Calculated properties

| formula | space group | case | functional | remark | result |
|---|---|---|---|---|---|
| orthorhombic potassium tetrafluoroborate | - | - | r2SCAN + SOC | - | valence spin splitting 0.00 meV; valence spin splitting coefficient α 0.00 eV Å; conduction spin splitting 0.00 meV; conduction spin splitting coefficient α 0.00 eV Å |
| ordered SrSe<sub>0.25</sub>S<sub>0.75</sub> | C2/m | point defect S<sub>Se</sub>, at the chemical potential limit most favorable to the defect | r2SCAN+rVV10 with HSE06 band edges | - | formation energy with Fermi level in mid gap -0.01 eV |
| Fm-3m Ar(110) on Cmc21 Bi2SiO5(100) | - | - | r2SCAN+rVV10 | - | work of separation 0.101 J/m²; shortest distance across 3.19 Å; interface dipole -0.141 eV |
| TiNbZn<sub>2</sub> | P4/mmm | uniaxially strained by +1% along [100] | DFT (PBEsol) | - | lowest optical phonon at the zone centre (negative if imaginary) 148.3 cm⁻¹ |
| Mg<sub>2</sub>SnGeP<sub>4</sub> | I-4 | point defect Fe<sub>Sn</sub> | the study of a defect (r2SCAN, along one configuration coordinate) | - | width of the defect's emission band at half its height, at 300 K 0.26 eV; defect's Huang-Rhys factor 6.2 |
| Li<sub>3</sub>PuTi<sub>2</sub>Se<sub>6</sub> | C2/m | - | DFT (r2SCAN) | - | plasma frequency 1.10 eV; rms Fermi velocity 2.48 ×10⁵ m/s; resistivity times mean free path 106 ×10⁻¹⁶ Ω m²; lowest plasma frequency 0.40 eV; highest plasma frequency 1.62 eV; resistivity times mean free path along best axis 49.6 ×10⁻¹⁶ Ω m² |
| thortveitite-type scandium pyrogermanate | C2/m | (100) plane strained biaxially by +0.75% | rigid-ion Morse (force field) | without LO-TO splitting | top optical phonon 1047 cm-1 |
| CuMgInTe<sub>3</sub> | Cm | holes | r2SCAN + SOC | The undoped crystal's own electrons and holes change the coefficient by 10 μV/K or more up to 10¹⁸ per cm³ at 900 K, and the second set's often at heavier doping and lower temperature too. Those values hang on the gap, and on giving electrons and holes the same relaxation time. r2SCAN usually makes a gap too narrow. HSE06 gives these bands a gap of 1.24 eV | Seebeck coefficient at 900 K (doping 1e+18 per cm³) 340 μV/K; Seebeck coefficient at 900 K (doping 1e+19 per cm³) 449 μV/K; Seebeck coefficient at 900 K (doping 1e+20 per cm³) 264 μV/K; Seebeck coefficient at 900 K (doping 1e+21 per cm³) 104 μV/K |